DFT results

hexagonal Co₇As in No. 187 | r2SCAN | E_form: 0.07 eV atom⁻¹